Computed values

Task: estimate the r2SCAN+rVV10 result for rhombohedral S1 Sn2 Te1 (space group #166).
Answer: Fermi-level density of states 0.008 per eV per atom

Q: What does DFT-r2SCAN give for orthorhombic Gd2TiO5?
A: The rms vibrational amplitude of gadolinium along a single axis at T = 298 K is 0.065 Å, the rms vibrational amplitude of titanium along a single axis at T = 298 K is 0.061 Å and the rms vibrational amplitude of oxygen along a single axis at T = 298 K is 0.081 Å.

Task: estimate the r2SCAN+U result for trigonal Cs1 Fe1 O8 S2 (space group #147) (at T = 300 K).
Answer: upper cut-off frequency enclosing 90% of the integrated spectral thermal conductivity κ(ω) 262 cm⁻¹

Q: What does DFT-r2SCAN give for monoclinic Pd3 Pt7 (space group #12)?
A: The elastic constant C44 is 78.4 GPa, the elastic constant C55 is 47.2 GPa, the elastic constant C66 is 75.8 GPa and the elastic constant C15 is 10.9 GPa.

Q: What does MACE-MPA-0 (machine-learned potential) give for orthorhombic Sn2 Zr1 (space group #63)?
A: The average volume per atom is 23 Å³/atom.

Task: estimate the r2SCAN+rVV10 with HSE06 band edges result for Pnma Zr3N4(100) on Pmn21 Ag3AsS4(110).
Answer: VBM of Zr3N4 relative to Ag3AsS4 -0.35 eV and CBM of Zr3N4 relative to Ag3AsS4 0.02 eV

Q: What does DFT-r2SCAN give for orthorhombic Au2 Ca2 La1 (space group #59)?
A: The DOS(EF) (with SOC) is 0.78 per eV per atom.

Task: estimate the DFT-r2SCAN result for tetragonal Ba1 In2 Ir2 (space group #139).
Answer: Fermi-level density of states 0.46 per eV per atom

Task: estimate the r2SCAN+U+rVV10 result for monoclinic Cl8 Co2 Sb1 Tl1 (space group #12).
Answer: electron effective mass along b 6.8 m0, electron effective mass me* at 9° from c 11 m0 and electron effective mass at 9° from the normal to the bc plane 32 m0

Task: estimate the DFT-r2SCAN result for LaPdSn3 (space group I4mm).
Answer: Fermi-level density of states 0.25 per eV per atom

Q: What does DFT-HSE06 give for the (11-1) surface of monoclinic Cu1 Ga1 Se1 Te1 (space group #9) (Cu-terminated, with Se beneath, from the bulk band edges)?
A: The surface ionization potential (IP) is 5.5 eV.

Q: What does RPBE give for MnP-type cobalt monophosphide?
A: The rigidity modulus μ of the isotropic aggregate is 104 GPa, the E_iso is 263 GPa, the isotropic Poisson ratio ν is 0.261, the C11 is 331 GPa, the C12 is 126 GPa and the C13 is 109 GPa.

Task: estimate the DFT-r2SCAN result for W2B on AlSb(001).
Answer: interfacial energy 1.76 J m-2

Q: What does HSE06 + spin-orbit coupling give for the ZnSe–Zn0.9375Mg0.0625S0.3125Se0.6875 heterointerface, coherently strained to (001)-oriented GaAs?
A: The CBM of Zn0.9375Mg0.0625S0.3125Se0.6875 relative to ZnSe is 0.0369 eV, the VBM of ZnSe relative to Zn0.9375Mg0.0625S0.3125Se0.6875 is 0.166 eV, the calculated Eg(ZnSe) is 2.32 eV and the calculated Eg(Zn0.9375Mg0.0625S0.3125Se0.6875) is 2.52 eV.

Q: What does r2SCAN+rVV10 give for rhombohedral Cl2 Cs1 Cu1 (space group #166)?
A: The hull distance is 145 meV per atom, the atomization energy per atom is 3.25 eV atom⁻¹ and the mass density is 2.47 g/cm^3.

Task: estimate the DFT-r2SCAN result for monoclinic Ag5 O4 Sb1 (space group #12).
Answer: interband part of Im ε(ω) at a photon energy of 0.5 eV 0.36, interband part of Im ε(ω) at a photon energy of 0.75 eV 2.8, interband part of Im ε(ω) at a photon energy of 1 eV 7.5, interband part of Im ε(ω) at a photon energy of 1.25 eV 6.6, interband part of Im ε(ω) at a photon energy of 1.5 eV 5.6 and interband part of Im ε(ω) at a photon energy of 2 eV 4.6

Q: What does DFT-r2SCAN give for hexagonal chromium nitride (space group #187) (spin polarization neglected)?
A: The formation energy is -0.5 eV atom⁻¹.
In the lab, CrN (Fm-3m) shows a formation enthalpy of -29 kcal/mol, or -0.629 eV/atom (298 K).

Task: estimate the DFT-HSE06 result for Bi substituting for Sn in PbCdSn2Te4 (space group P-1) (1 in 8) (remark: doubtful: the cells may differ in a second way, such as a distortion that only some of them made, so their differences needn't come from the stated change).
Answer: calculated largest Eg near the Fermi energy 0.268 eV

Task: estimate the r2SCAN shifted to the HSE06 gap result for monoclinic Br1 F7 Rb2 (space group #15).
Answer: na(589 nm) 1.69, index of refraction at 589 nm for light polarized perpendicular to the ab-plane 1.77 and refractive index for 589 nm light polarised parallel to the b-axis 1.78

Task: estimate the DFT-r2SCAN result for orthorhombic C3 Hf1 Nb2 (space group #71).
Answer: total EPC strength λ 0.712 and electron mean free path λ (300 K) 4.551 nm

Q: What does DFT-r2SCAN give for PaPuGa6 (space group P-6m2)?
A: The interband part of Im ε(ω) at a photon energy of 3 eV is 20 and the interband part of Im ε(ω) at a photon energy of 5 eV is 12.

Q: What does DFT-r2SCAN give for hexagonal Al1 Pt2 Zr1 (space group #194)?
A: The bare conduction-electron plasma energy Ep is 4.22 eV, the lowest principal unscreened plasma frequency is 3.14 eV, the position of the lowest plasmon resonance is 14.01 eV, the solar absorptance of an opaque sample is 52 %, the visible light transmission (VLT) through a 10 nm film is 33 % and the hyperbolic bandwidth is 0.12 eV.

Q: What does DFT-r2SCAN give for tetragonal Er1 P1 Ti1 (space group #129) (remark: 4f moments left out; the magnetic order is undecided)?
A: The largest site-resolved magnetic moment is 0.14 Bohr magnetons, the saturation magnetization is 0.11 T and the absolute DOS spin polarization at EF is 7 %.

Task: estimate the DFT (LDA) result for tetragonal Ga1 In1 Na2 Te4 (space group #121).
Answer: average volume per atom 34 Å³/atom